MgCdTe2 (Cm), Li on Mg's site, site 2a at 0.25 0 0.75, in the growth that favours it most; r2SCAN+rVV10 with HSE06 band edges; defect formation energy with EF halfway between the VBM and CBM: 0.20 eV
CuCaSF (P4/nmm), Mg substituting for Cu (MgCu), growth conditions giving the lowest defect formation energy; r2SCAN with HSE06 band edges (remark: further charges may be stable); defect formation energy with EF halfway between the VBM and CBM: 2.13 eV
barium triselenide (P-421m), Br substituting for Se (BrSe), Wyckoff site 4e at 0.19, 0.69, 0.48, growth conditions giving the lowest defect formation energy; r2SCAN+rVV10 with HSE06 band edges; defect formation energy with EF halfway between the VBM and CBM: 1.02 eV
NbAlBaO5 (C2/c), F substituting for O (FO), 8f site at (0.2, 0.43, 0.9), most favorable growth conditions for the defect; r2SCAN with HSE06 band edges (remark: further charges may be stable); defect formation energy with EF halfway between the VBM and CBM: -1.02 eV
SrCuScS3 (Cmcm), Sc on Cu's site, in the growth that favours it most; r2SCAN with HSE06 band edges (remark: further charges may be stable); defect formation energy with EF halfway between the VBM and CBM: 1.99 eV
ordered CdTe0.5Se0.5 (I-42d), Li substituting for Cd (LiCd), growth conditions giving the lowest defect formation energy; r2SCAN+rVV10 with HSE06 band edges; defect formation energy with EF halfway between the VBM and CBM: 0.44 eV
Au3SbS3 (R3c), As substituting for S (AsS), growth conditions giving the lowest defect formation energy; r2SCAN with HSE06 band edges; defect formation energy with EF halfway between the VBM and CBM: 0.83 eV
Bi2Sr4O9 (P21/c), Cr substituting for Bi (CrBi), Wyckoff 4e, x = 0.33, y = 0.51, z = 0.84, equilibrated with the competing phases the compound would decompose into; r2SCAN with HSE06 band edges (remark: further charges may be stable); defect formation energy with EF halfway between the VBM and CBM: 0.18 eV
MgAgAsO4 (I-4), O-site vacancy (VO), Δμ from equilibrium with the host's decomposition products; r2SCAN with HSE06 band edges (remark: further charges may be stable); defect formation energy with EF halfway between the VBM and CBM: 2.07 eV
AlSr3P3 (Cmce), Li substituting for Sr (LiSr), 8f site at (0, 0.17, 0.15), most favorable growth conditions for the defect; r2SCAN+rVV10 with HSE06 band edges (remark: further charges may be stable); defect formation energy with EF halfway between the VBM and CBM: 1.23 eV
VTl3Se4 (I-43m), H at an interstitial site (H_i), growth conditions giving the lowest defect formation energy; r2SCAN+rVV10 with HSE06 band edges; defect formation energy with EF halfway between the VBM and CBM: 1.40 eV
Y2Ba3O6 (I4/mmm), O-site vacancy (VO), at (0, 0.5, 0.08), Wyckoff 8g, synthesis conditions most conducive to this defect; r2SCAN with HSE06 band edges (remark: further charges may be stable); defect formation energy with EF halfway between the VBM and CBM: -1.49 eV
BaSi6ON8 (Imm2), S substituting for N (SN), growth environment most conducive to this defect, lattice site 4c (0.23, 0, 0.44); r2SCAN with HSE06 band edges; defect formation energy with EF halfway between the VBM and CBM: 2.17 eV
ordered Mg0.75Cd0.25Te (P-4m2), H at an interstitial site (H_i), growth conditions giving the lowest defect formation energy; r2SCAN+rVV10 with HSE06 band edges; defect formation energy with EF halfway between the VBM and CBM: 2.00 eV
In7AlAs8 (F-43m), Mg on In's site, site 24g at 0.0 0.25 0.25, in the growth that favours it most; r2SCAN+rVV10 with HSE06 band edges; defect formation energy with EF halfway between the VBM and CBM: 0.52 eV
2H-molybdenum diselenide, O substituting for Se (OSe), growth conditions giving the lowest defect formation energy; r2SCAN+rVV10 with HSE06 band edges (remark: The perfect crystal gains by a distortion that a defect or a carrier set off in another calculation, so it is probably unstable at 0 K, and these numbers are for the undistorted form); defect formation energy with EF halfway between the VBM and CBM: 0.65 eV
Al2Mg2S5 (P-3m1), native S interstitial (S_i), growth conditions giving the lowest defect formation energy; r2SCAN+rVV10 with HSE06 band edges (remark: further charges may be stable); defect formation energy with EF halfway between the VBM and CBM: 1.91 eV
CdAg2O4 (I41/a), C substituting for O (CO), Δμ from equilibrium with the host's decomposition products; r2SCAN with HSE06 band edges; defect formation energy with EF halfway between the VBM and CBM: 7.43 eV
RhSbS3 (Pnma), Cl on S's site, site 4c at 0.17 0.25 0.49, in the growth that favours it most; r2SCAN with HSE06 band edges; defect formation energy with EF halfway between the VBM and CBM: 0.67 eV
HoTaO4 (C2/c), Cl on O's site, site 8f at 0.16 0.29 0.66, in the growth that favours it most; r2SCAN with HSE06 band edges (remark: further charges may be stable); defect formation energy with EF halfway between the VBM and CBM: 1.29 eV
UNa2F8 (I4/mmm), F-site vacancy (VF), growth conditions giving the lowest defect formation energy; r2SCAN with HSE06 band edges; defect formation energy with EF halfway between the VBM and CBM: -0.35 eV
RuP3 (P-1), O substituting for P (OP), 2i site, fractional coordinates 0.18, 0.05, 0.94, growth regime where this defect forms most readily; r2SCAN with HSE06 band edges (remark: further charges may be stable); defect formation energy with EF halfway between the VBM and CBM: 1.95 eV
tetragonal Ag2MgSiS4 (I-4, No. 82), Dy incorporated on the Ag sublattice, 2c position, (x, y, z) = (0, 0.5, 0.25), growth chemical potentials minimizing the defect's E_form; r2SCAN with HSE06 band edges (remark: further charges may be stable); defect formation energy with EF halfway between the VBM and CBM: 2.87 eV
ZnCdMg6O8 (P4/mmm), Mg-on-Zn antisite defect (MgZn), growth conditions giving the lowest defect formation energy; r2SCAN with HSE06 band edges (remark: Its formation energy is below zero at every Fermi level, so either the crystal takes up this defect in bulk, or a competing phase that would limit it isn't listed); defect formation energy with EF halfway between the VBM and CBM: -0.29 eV